CsF5Si (Imm2, No. 44) by HSE06 → calculated band gap 8.83 eV